Simulation summary

eta-AuSn4 (Ccce), +3% uniaxial strain along [010]
functional: r2SCAN
longest distance from Sn to its first shell of neighbours: 3.101 Å
mean transverse strain: -0.878 %

monoclinic tin sulfide Sn₂S₅ (C2/m)
functional: HSE06
density: 3.349 g/cm³
mean distance to the nearest neighbour: 2.349 Å
lattice constant a: 13.79 Å
lattice constant b: 3.637 Å
lattice constant c: 8.760 Å
β of the conventional cell: 116.2 °

tetragonal Na₂Bi₂O₂SSe (P4mm)
functional: rev-vdW-DF2
mean electron effective mass: 0.24 m_e

trigonal LaGaTeO₆ (P-31c), electrons
functional: HSE06+SOC
Seebeck coefficient at 600 K (doping 1e+18 per cm³): -504 μV/K
Seebeck coefficient at 600 K (doping 1e+19 per cm³): -308 μV/K
Seebeck coefficient at 600 K (doping 1e+20 per cm³): -136 μV/K
Seebeck coefficient at 600 K (doping 1e+21 per cm³): -35 μV/K

Zn5S2Se2Te (I-4m2)
functional: PET-OMat-S (machine-learned potential)
elastic constant C44: 36.80 GPa
Poisson's ratio (Hill average): 0.291
longitudinal speed of sound in a polycrystal: 4.413 km/s
transverse speed of sound in a polycrystal: 2.397 km/s
elastic Debye temperature: 278.8 K

cubic zirconium palladium nitride Zr₄Pd₂N (Fd-3m)
functional: r2SCAN
formation energy: -1.01 eV/atom

rhombohedral InGa₃(BO₃)₄ (R-3)
functional: r2SCAN+rVV10
bulk modulus: 209 GPa

AlBN2 (Pmn21)
functional: LDA
calculated smallest direct gap: 4.610 eV

NaYSSe (R3m)
functional: PBEsol
lowest optical phonon at the zone centre (negative if imaginary): 123.7 cm⁻¹
mean electronic relative permittivity: 5.834
long-wavelength refractive index (mean over directions): 2.416
birefringence (extraordinary less ordinary index): -0.343

tetragonal LaZn₂PN₄ (I-42m)
functional: r2SCAN
electronic permittivity: 6.28
ionic permittivity: 10.5
refractive index: 2.51
birefringence: 0.108
reflectance below the gap: 0.185
electronic polarisability: 14.5 Å³ per formula unit

tetragonal La₃As₂O₇Cl (P4₂/mnm)
functional: r2SCAN
electron density of states mass: 1.1 m_e
effective density of conduction states at 300 K: 3.1e+19 per cm³
distance to the next conduction band: 0.20 eV
hole mass: 1.3 m_e
hole density of states mass: 1.5 m_e
effective density of valence states at 300 K: 4.5e+19 per cm³

CuScSnTe3 (Cmcm)
functional: r2SCAN+rVV10 shifted to the HSE06 gap
refractive index at long wavelengths: 4.02
electronic permittivity: 16.1
refractive index at 589 nm: 5.63
birefringence at long wavelengths: 0.271
birefringence at 589 nm: 0.736
onset of direct absorption at 1 per μm: 1.44 eV

cubic strontium actinium boride SrAcB₁₂ (Fm-3m)
functional: r2SCAN
volume: 10.5 Å³/atom

rhombohedral cesium rubidium barium iodide Cs₃Rb₃BaI₈ (R-3m)
functional: r2SCAN+rVV10
quadrupole coupling size (Rb): 2.68 MHz
highest NQR line (Rb): 1.39 MHz
field gradient Vzz (Ba): 0.68 ×10²¹ V/m²
field gradient's asymmetry (Ba): 0.00
quadrupole coupling size (Ba): 3.90 MHz
highest NQR line (Ba): 1.95 MHz

ScRh3 (Pm-3m), (311) surface, 3.5 Å film
functional: r2SCAN+rVV10
surface energy: 2.67 J/m2

CeFe2GeO6 (C2/m)
functional: r2SCAN+U
electrons per atom (filled shells, Ce 5d): 1.5
band centre from the valence band top (filled shells, Ce 5d): -4.30 eV
electrons per atom (filled shells, Ce 4f): 0.9
band centre from the valence band top (filled shells, Ce 4f): -2.38 eV
electrons per atom (filled shells, Fe 3d): 6.2
band centre from the valence band top (filled shells, Fe 3d): -3.33 eV

LaSiBO₅ stillwellite (P3₁)
functional: r2SCAN
strongest Raman line: 399 cm-1
strongest Raman line percent of area: 14
strongest Raman line efficiency: 19 ×10⁻⁹ per cm per sr
total Raman efficiency: 140 ×10⁻⁹ per cm per sr
mean electronic permittivity: 3.27

Co2Pt (I41/amd)
functional: r2SCAN
log moment slope with log volume: 0.31
hydrostatic bulk modulus: 223 GPa

orthorhombic intermetallic Sc₅ZrPd₆ (Immm)
functional: r2SCAN
states at the Fermi level per eV per atom of its element (Sc 3d): 0.81
states at the Fermi level per eV per atom of its element (Zr 4d): 1.19
states at the Fermi level per eV per atom of its element (Pd 4d): 0.22

monoclinic C₁₃H₁₆N₄O₅ (Cc)
functional: r2SCAN+rVV10
mean electron effective mass: 34.00 m_e

rhombohedral silver copper oxide AgCu₃O₂ (R-3m), F substitutional on O, Δμ at the growth limit of lowest defect ΔHf
functional: r2SCAN with HSE06 band edges
formation energy with Fermi level at valence band top (charge +1): 0.73 eV
formation energy with Fermi level at valence band top (charge 0): 2.49 eV
formation energy with Fermi level at valence band top (charge -1): 2.90 eV

monoclinic zirconium tantalum titanium silicide Zr₃Ta₂Ti₃Si₈ (Pm), neutral Zr vacancy defect (site 1 of 3), 32-atom supercell
functional: r2SCAN
density of states within about 0.4 eV of the Fermi level: 0.410 states/eV per atom

RbSrF3 (P4/mbm)
functional: r2SCAN+SOC
valence spin splitting: 0.00 meV
valence spin splitting coefficient α: 0.00 eV Å
conduction spin splitting: 0.00 meV
conduction spin splitting coefficient α: 0.00 eV Å

tetragonal intermetallic BaCuIn₂Sn (I4mm)
functional: r2SCAN
bulk modulus: 50 GPa